## ZrTi2Ni2Pd2As4 (space group Pm)
DFT-r2SCAN results
EFG tensor eigenvalue Vzz for Zr: -3.22 ×10²¹ V/m²
asymmetry parameter of the electric field gradient at Zr: 0.11
size of the Zr NMR quadrupolar coupling CQ: 13.7 MHz
highest nuclear quadrupole resonance frequency of zirconium: 4.10 MHz

## Hf2Zr3Si4 (space group P21/c)
DFT-r2SCAN results
EFG tensor eigenvalue Vzz for Hf: -9.07 ×10²¹ V/m²
asymmetry parameter of the electric field gradient at Hf: 0.82
size of the Hf NMR quadrupolar coupling CQ: 739 MHz
highest nuclear quadrupole resonance frequency of hafnium: 147 MHz

## Ti5NiRh4 (space group P4/mmm)
DFT-r2SCAN results
EFG tensor eigenvalue Vzz for Ni: 1.78 ×10²¹ V/m²
asymmetry parameter of the electric field gradient at Ni: 0.00
size of the Ni NMR quadrupolar coupling CQ: 6.99 MHz
highest nuclear quadrupole resonance frequency of nickel: 3.49 MHz

## YbRh2SiP (space group I4mm)
DFT-r2SCAN results
EFG tensor eigenvalue Vzz for Rh: -1.43 ×10²¹ V/m²
asymmetry parameter of the electric field gradient at Rh: 0.44
EFG tensor eigenvalue Vzz for Si: 1.54 ×10²¹ V/m²
asymmetry parameter of the electric field gradient at Si: 0.00
EFG tensor eigenvalue Vzz for P: 1.93 ×10²¹ V/m²
asymmetry parameter of the electric field gradient at P: 0.00

## CuMgGe2O6 (space group C2/c)
r2SCAN+U results
EFG tensor eigenvalue Vzz for Cu: 25.0 ×10²¹ V/m²
asymmetry parameter of the electric field gradient at Cu: 0.15
size of the Cu NMR quadrupolar coupling CQ: 133 MHz
highest nuclear quadrupole resonance frequency of copper: 66.9 MHz
EFG tensor eigenvalue Vzz for Mg: -2.77 ×10²¹ V/m²
asymmetry parameter of the electric field gradient at Mg: 0.10

## Zn2(BO3)(OH)·H2O (space group P1)
r2SCAN+rVV10 results
EFG tensor eigenvalue Vzz for B: 2.57 ×10²¹ V/m²
asymmetry parameter of the electric field gradient at B: 0.02
size of the B NMR quadrupolar coupling CQ: 2.53 MHz
highest nuclear quadrupole resonance frequency of boron: 1.26 MHz

## WTeBr9 (space group P21/m)
r2SCAN+U+rVV10 results
EFG tensor eigenvalue Vzz for W: 27.3 ×10²¹ V/m²
asymmetry parameter of the electric field gradient at W: 0.10
EFG tensor eigenvalue Vzz for Te: -11.9 ×10²¹ V/m²
asymmetry parameter of the electric field gradient at Te: 0.02

## GeVF4 (space group Pmn21)
r2SCAN+U results
EFG tensor eigenvalue Vzz for Ge: 9.80 ×10²¹ V/m²
asymmetry parameter of the electric field gradient at Ge: 0.25
size of the Ge NMR quadrupolar coupling CQ: 46.4 MHz
highest nuclear quadrupole resonance frequency of germanium: 7.70 MHz
EFG tensor eigenvalue Vzz for V: -4.02 ×10²¹ V/m²
asymmetry parameter of the electric field gradient at V: 0.54